First-principles data

CHGNet 0.3.0 (machine-learned potential) gives OsBi6O12 (R-3) a unit-cell volume (hexagonal axes) of 907.4 Å³ and a number of atoms in the cell of 57. DFT (LDA) gives In1 K1 Mg2 S2 Se2 (#42) a unit-cell volume of 832.8 Å³ and a number of formula units Z of 4. SevenNet-0 (machine-learned potential) predicts that zirconium orthosilicate (#47) has a unit-cell volume of 130.1 Å³, a number of formula units Z of 2 and a volume per atom of 10.84 Å³. DFT-r2SCAN predicts that Al1 Ga4 Mn1 (#140) has a unit-cell volume (Z = 4) of 397.9 Å³. MACE-MPA-0 (machine-learned potential) predicts that Co2 Fe3 (#139) has a unit-cell volume of 117.2 Å³, a number of formula units Z of 2 and a volume per atom of 11.72 Å³. DFT-r2SCAN gives Al1 In5 P6 (#157) a unit-cell volume of 296.9 Å³, a number of atoms in the cell of 12 and a volume per atom of 24.74 Å³. r2SCAN+rVV10 predicts that LaCr3As3 (P21/m) has a unit-cell volume (14 atoms) of 270.6 Å³. DFT-HSE06 predicts that Ga2 Li1 Sc2 (#127) has a unit-cell volume (Z = 2) of 193.5 Å³. DFT-HSE06 gives zinc-blende tin monocarbide a unit-cell volume of 127.0 Å³ and a number of formula units Z of 4. SevenNet-l3i5 (machine-learned potential) gives Cl1 Cs3 O4 S1 (#215) a unit-cell volume (9 atoms) of 249.9 Å³. GFN1-xTB (tight binding) gives Al5P2As3 (I-4m2) a unit-cell volume (20 atoms) of 429.9 Å³. r2SCAN+rVV10 gives InBrCl2 (C2/c) a unit-cell volume (32 atoms) of 898.9 Å³. DFT-r2SCAN predicts that Sm3SbO7 (Cmcm) has a unit-cell volume of 609.0 Å³ and a number of formula units Z of 4. DFT-r2SCAN predicts that Al1 As5 B1 Ga3 (#8) has a unit-cell volume (Z = 2) of 415.4 Å³. r2SCAN+D3(BJ) gives Al2 As2 In3 P3 (#160) a unit-cell volume (hexagonal axes) of 728.1 Å³ and a number of atoms in the cell of 30. r2SCAN+rVV10 predicts that K3 Li1 Se2 (#72) has a unit-cell volume of 721.7 Å³, a number of formula units Z of 4 and a volume per atom of 30.07 Å³.